| Formula | Symmetry | System | Theory | Result | experiment |
|---|---|---|---|---|---|
| AgI-IV | - | ultrathin sheet, 3-layer-thick film | PBE+D4 | cleavage energy 0.32 J m-2 | - |
| (NO2)ClO4 | C2/c | - | hybrid DFT (HSE06) | calculated minimum direct band gap 3.76 eV | - |
| ordered ScSe$_{0.75}$S$_{0.25}$ | R$\bar{3}$m, no. 166 | - | DFT (r2SCAN) | cell volume per atom 19.7 Å^3/atom | - |
| CdS | Cmc2$_{1}$, no. 36 | - | HSE06@PBE | calculated energy band gap 2.11 eV | CdS (wurtzite, P63mc): band gap = 2.53 eV (300 K) |
| ordered BSe$_{0.25}$S$_{0.75}$ | R3m, no. 160 | - | r2SCAN+rVV10 | mass per unit volume 3.16 g/cm³; energy above the lowest-energy combination of other phases 28 meV atom⁻¹; cohesive energy E$_{c}$ 5.02 eV atom⁻¹ | - |
| Ca$_{3}$WO$_{6}$ | P2$_{1}$/c, no. 14 | - | DFT (r2SCAN) | mass per unit volume 5.17 g/cm³; energy above the lowest-energy combination of other phases 8 meV atom⁻¹; cohesive energy E$_{c}$ 6.19 eV atom⁻¹ | - |
| AgInS$_{2}$ | R$\bar{3}$m, no. 166 | - | derived from perturbation theory for the dielectric response (r2SCAN) | maximum principal refractive index n$_{max}$ 3.14; ⟨Z*⟩(In) 3.80 e | - |
| rock-salt SrS | Fm$\bar{3}$m, no. 225 | +2.4% [111] uniaxial strain | DFT (r2SCAN) | calculated minimum direct energy gap 3.339 eV | unstrained SrS (NaCl type, Fm-3m): smallest direct gap = 4.83 eV (single crystal, 2 K, direct gap at X point) |
| zinc-blende GaAs | F$\bar{4}$3m, no. 216 | - | DFT (PBEsol) | m$_{e}$* 0.02 m₀ | electron mass = 0.07 m_e (300 K) |
| Cs2CaH2F2 | I4/mmm | - | r2SCAN+rVV10 | cell volume per atom 21.2 Å^3/atom | - |
| ScInGaN$_{3}$ | P3m1, no. 156 | - | DFT (r2SCAN) | formation energy per atom -0.73 eV atom⁻¹ | - |
| NiMo$_{2}$O$_{7}$ | C2, no. 5 | transition: Néel | r2SCAN+U fit to orders | Curie-Weiss temperature from energy mapping -7 K; spin-wave bandwidth (total-energy mapping method) 4 meV; magnon velocity from energy mapping 2.0 km/s | - |
| RuIr | P-6m2 | - | DFT (PBEsol) | ρ$_{ph}$(300 K) along the most conductive axis 7.65 μΩ·cm; ratio of the largest to the smallest principal resistivity 1.08; resistivity due to phonon scattering at 77 K, calculated with Ziman's formula 1.01 μΩ·cm; temperature coefficient of the phonon-limited resistivity at room temperature 0.37 % per K; τ$_{Drude}$(300 K) 9.2 fs; PBEsol plasma energy 8.15 eV | - |
| Mn(SeO3)2 | P21/c | - | r2SCAN+rVV10 | formation energy per atom -1.24 eV atom⁻¹ | - |
| Sn$_{3}$BrI$_{5}$ | P3m1, no. 156 | - | rVV10 | bulk modulus K 17 GPa | - |
| LaRhIn$_{2}$ | Cmcm, no. 63 | - | DFT (PBEsol) | magnetic moment 0.00 μB per atom | - |
| AlB2-type HfB2 | P6/mmm | - | DFT (PBEsol) | bulk modulus K 264 GPa | bulk modulus = 222 GPa |
| Pt$_{3}$Si | Pm$\bar{3}$m, no. 221 | - | DFT (PBE) | mass per unit volume 17.03 g/cm³; cohesive energy E$_{c}$ 5.61 eV atom⁻¹; DOS at the Fermi level 0.37 per eV per atom | Pt3Si (α, low-temperature, GePt3 type, C2/m): density = 17.56 g/cm³ |
| ordered Ge$_{0.5}$Si$_{0.5}$O$_{2}$ | Cmmm, no. 65 | - | DFT (r2SCAN) | cell volume per atom 8.5 Å^3/atom | - |
| TaRu$_{3}$B | Pm$\bar{3}$m, no. 221 | - | DFT (r2SCAN) | bulk modulus K 295 GPa | - |
| CaCu$_{2}$P$_{2}$ | I4/mmm, no. 139 | - | DFT (r2SCAN) | magnetic moment 0.00 μB per atom | - |
| ZnSe:N,Cl ([N] = 10^16.5 cm⁻³, [Cl] = 10^19.7 cm⁻³) grown at 900 °C with anion share 0 | - | - | VASP (PBEsol) | acceptor binding energy 0.0820 eV | - |
| RuCoSi$_{2}$ | P4/mmm, no. 123 | - | DFT (PBE) | bulk modulus K 232 GPa | - |
| NiZrCl$_{6}$ | R$\bar{3}$, no. 148 | - | r2SCAN+U | cell volume per atom 23.2 Å^3/atom | - |